Simulation summary

Calculations on rhombohedral ZrCaN2 in R-3m, #166 with PET-OMAD, Reuss's bound at 300 K (on a structure that the potential relaxed and DFT didn't) yield a MLFF Reuss bound on the bulk modulus at room temperature of 160 GPa.
With PET-OMAD, Reuss's bound at 300 K, on a structure that the potential relaxed and DFT didn't, we obtain for trigonal Os2HfP2 in P-3m1, #164 a MLFF Reuss bound on the bulk modulus at room temperature of 207.3 GPa.
With a learned potential, Reuss's bound at 300 K, on a structure that the potential relaxed and DFT didn't, we obtain for Pt2AlTaO8 in Cmm2 a MLFF Reuss bound on the bulk modulus at room temperature of 247.9 GPa.
With a learned potential, Reuss's bound at 300 K, on a structure that the potential relaxed and DFT didn't, we obtain for hexagonal Rh3Zr5H in P63/mcm, #193 a MLFF Reuss bound on the bulk modulus at room temperature of 150.8 GPa.
With a learned potential, Reuss's bound at 300 K, on a structure that the potential relaxed and DFT didn't, we obtain for cubic ZnAuTi6 in Fm-3m, #225 a MLFF Reuss bound on the bulk modulus at room temperature of 119.8 GPa.
Calculations on orthorhombic Co2CeB6 in Immm, #71 with a learned potential, Reuss's bound at 300 K, on a structure that the potential relaxed and DFT didn't yield a MLFF Reuss bound on the bulk modulus at room temperature of 218 GPa.
With PET-OMAD, Reuss's bound at 300 K (on a structure that the potential relaxed and DFT didn't), we obtain for CuPt-ordered In2SbAs in R3m a MLFF Reuss bound on the bulk modulus at room temperature of 45 GPa.
With PET-OMat, Reuss's bound at 300 K (on a structure that the potential relaxed and DFT didn't), we obtain for cubic Ho3CaC in Pm-3m, #221 a MLFF Reuss bound on the bulk modulus at room temperature of 51 GPa.
With a learned potential, Reuss's bound at 300 K, on a structure that the potential relaxed and DFT didn't, we obtain for MnMo2O7 in R-3 a MLFF Reuss bound on the bulk modulus at room temperature of 9.3 GPa.
Calculations on tetragonal InPt2Ca2 in P4/mbm, #127 with PET-OMAD, Reuss's bound at 300 K (on a structure that the potential relaxed and DFT didn't) yield a MLFF Reuss bound on the bulk modulus at room temperature of 57 GPa.
Calculations on orthorhombic TcY2Lu in Pnma, #62 with a learned potential, Reuss's bound at 300 K, on a structure that the potential relaxed and DFT didn't yield a MLFF Reuss bound on the bulk modulus at room temperature of 62.8 GPa.
With a learned potential, Reuss's bound at 300 K, on a structure that the potential relaxed and DFT didn't, we obtain for orthorhombic Ni2GdB6 in Immm, #71 a MLFF Reuss bound on the bulk modulus at room temperature of 206.4 GPa.
With a learned potential, Reuss's bound at 300 K, on a structure that the potential relaxed and DFT didn't, we obtain for hexagonal Mo2P3 in P63/mmc, #194 a MLFF Reuss bound on the bulk modulus at room temperature of 169 GPa.
Calculations on orthorhombic In9Pd2Rh5La in Amm2, #38 with a learned potential, Reuss's bound at 300 K, on a structure that the potential relaxed and DFT didn't yield a MLFF Reuss bound on the bulk modulus at room temperature of 104 GPa.
With a learned potential, Reuss's bound at 300 K, on a structure that the potential relaxed and DFT didn't, we obtain for monoclinic GdNdB2O6 in P21/m, #11 a MLFF Reuss bound on the bulk modulus at room temperature of 118.7 GPa.
Calculations on cubic PbNi2Sc in Fm-3m, #225 with PET-OMAD, Reuss's bound at 300 K (on a structure that the potential relaxed and DFT didn't) yield a MLFF Reuss bound on the bulk modulus at room temperature of 115 GPa.
With PET-OMAD, Reuss's bound at 300 K (on a structure that the potential relaxed and DFT didn't), we obtain for delafossite CoCuO2 a MLFF Reuss bound on the bulk modulus at room temperature of 183 GPa.
With a learned potential, Reuss's bound at 300 K, on a structure that the potential relaxed and DFT didn't, we obtain for monoclinic SnSr2Na2O5 in C2, #5 a MLFF Reuss bound on the bulk modulus at room temperature of 73.5 GPa.
Calculations on cubic Bi12Ru4La in Im-3, #204 with a learned potential, Reuss's bound at 300 K, on a structure that the potential relaxed and DFT didn't yield a MLFF Reuss bound on the bulk modulus at room temperature of 79.4 GPa.